Calculated properties

- Li3 P1 (P6/mmm): DFT-PBE unit cell volume 78.73 Å³, number of formula units Z 1
- O6 Sc2 Si1 Zn1 (I4/m): MACE-MPA-0 (machine-learned potential) unit cell volume (Z = 2) 200.2 Å³, volume per atom 10.01 Å³
- Al5 Au1 Mo1 W1 (Pmm2): r²SCAN+D3(BJ)+SOC unit cell volume 118.7 Å³, number of atoms in the cell 8
- MgIrRhAl (F-43m): MS2 unit cell volume 221.6 Å³, number of formula units Z 4